CdRhH in P4/mmm by DFT (r2SCAN) -> ρ_calc 9.84 g/cm^3, E_coh per atom 3.05 eV/atom, density of states at the Fermi level 0.20 per eV per atom
PdCaK2F6 in R-3 by DFT (r2SCAN) -> ρ_calc 3.51 g/cm^3, E_hull (compound itself excluded from the hull) 45 meV per atom, E_coh per atom 4.21 eV/atom
CoCs2O3 in C2/m by r2SCAN+U -> ρ_calc 4.65 g/cm^3, E_hull (compound itself excluded from the hull) 21 meV per atom
Na2KSb in Fm-3m by r2SCAN+rVV10 -> ρ_calc 3.05 g/cm^3, E_hull (compound itself excluded from the hull) -18 meV per atom, E_coh per atom 2.08 eV/atom
Sn2ZnCdSb4 in Aem2 by DFT-PBE -> ρ_calc 5.423 g/cm^3, average nearest-neighbour interatomic distance 2.739 angstrom, unit cell dimension a 9.201 angstrom, b 9.182 angstrom, unit cell dimension c 13.08 angstrom
barium (Ba) in Fm-3m by DFT (r2SCAN) -> ρ_calc 3.40 g/cm^3, E_coh per atom 2.00 eV/atom [experiment: Ba (Im-3m): cohesive energy 180 kJ/mol (sublimation enthalpy); Ba (bcc, Im-3m): density 3.6 g/cm³]
cadmium hydroxybromide (Cd(OH)Br) in P63mc by r2SCAN+rVV10 -> ρ_calc 5.43 g/cm^3, E_hull (compound itself excluded from the hull) -5 meV per atom, E_coh per atom 3.16 eV/atom
TlSb4F13 in I-4 by DFT-PBE -> ρ_calc 4.77 g/cm^3, E_hull (compound itself excluded from the hull) -9 meV per atom, E_coh per atom 3.83 eV/atom